{"compound": "Sr4As2HBr", "space_group": "R-3m", "method": "optB88-vdW", "cell volume (hexagonal axes) [Å³]": 729.5, "number of atoms in the cell": 24}
{"compound": "KHfAsTe", "space_group": "R3m", "method": "GGA-PBE", "cell volume (hexagonal axes) [Å³]": 350.4, "number of formula units Z": 3, "volume per atom [Å³]": 29.20}
{"compound": "NiPdPt4", "space_group": "P4/mmm, #123", "method": "r²SCAN", "cell volume [Å³]": 87.12, "number of atoms in the cell": 6, "volume per atom [Å³]": 14.52}
{"compound": "TiNbCN", "space_group": "Pmm2, #25", "method": "MACE-MPA-0 (machine-learned potential)", "cell volume (Z = 1) [Å³]": 43.47, "volume per atom [Å³]": 10.87}
{"compound": "Hf2TiSnC4", "space_group": "P3m1", "method": "HSE", "cell volume (Z = 1) [Å³]": 119.7, "volume per atom [Å³]": 14.97}
{"compound": "Er2Fe2AlSi4", "space_group": "Cmce", "method": "GGA-PBE", "cell volume (Z = 4) [Å³]": 566.6}
{"compound": "Cs4BaSr3As4O12", "space_group": "R3", "method": "r²SCAN", "cell volume (hexagonal axes, 72 atoms) [Å³]": 1666}
{"compound": "PtCu6", "space_group": "C2/m, #12", "method": "PET-OMAD-S (machine-learned potential)", "cell volume (Z = 2) [Å³]": 167.3}
{"compound": "Rb2BeO2", "space_group": "Ibam, #72", "method": "AM05", "cell volume (20 atoms) [Å³]": 357.7}
{"compound": "Hf4Zr2CoBi2", "space_group": "Amm2, #38", "method": "HSE", "cell volume (18 atoms) [Å³]": 385.6}
{"compound": "TiSi4C5", "space_group": "Imm2, #44", "method": "r²SCAN", "cell volume [Å³]": 217.5, "number of formula units Z": 2}
{"compound": "U2Ni2Sn", "space_group": "P4/mbm, #127", "method": "r²SCAN", "cell volume (Z = 2) [Å³]": 196.8, "volume per atom [Å³]": 19.68}
{"compound": "HgZn3S2Se2", "space_group": "P3m1, #156", "method": "r²SCAN", "cell volume [Å³]": 181.4, "number of formula units Z": 1}
{"compound": "MnCoS", "space_group": "P-43m, #215", "method": "GGA-PBEsol", "cell volume (12 atoms) [Å³]": 159.1, "volume per atom [Å³]": 13.26}
{"compound": "CaBiN", "space_group": "Pmmn", "method": "DFT-LDA", "cell volume (6 atoms) [Å³]": 121.7}
{"compound": "BaSc24S25", "space_group": "I4/m, #87", "method": "r²SCAN", "cell volume [Å³]": 1817, "number of formula units Z": 2}
{"compound": "CuBiS2", "space_group": "R-3m", "method": "WC", "cell volume (hexagonal axes) [Å³]": 320.6, "number of atoms in the cell": 12, "volume per atom [Å³]": 26.71}
{"compound": "Ba3Ag2Sb4", "space_group": "C2/m", "method": "HISS+SOC", "cell volume [Å³]": 601.4, "number of formula units Z": 2}
{"compound": "SnCdO2", "space_group": "P4mm, #99", "method": "DFT-LDA", "cell volume (Z = 1) [Å³]": 64.90}
{"compound": "Pd", "space_group": "Cmcm, #63", "method": "GGA-PBEsol", "cell volume [Å³]": 61.04, "number of atoms in the cell": 4}
{"compound": "Zn2HgSe2Te", "space_group": "Cm", "method": "LDA+U", "cell volume [Å³]": 300.7, "number of atoms in the cell": 12}
{"compound": "chalcopyrite AgGaSe2", "method": "GGA-PBEsol", "cell volume (16 atoms) [Å³]": 391.3}
{"compound": "ordered Hf0.25Ti0.75O2", "space_group": "Immm, #71", "method": "GGA-PBE", "cell volume (24 atoms) [Å³]": 268.4, "volume per atom [Å³]": 11.18}
{"compound": "TiGeO4", "space_group": "P-4m2, #115", "method": "GGA-PBE", "cell volume (6 atoms) [Å³]": 61.60}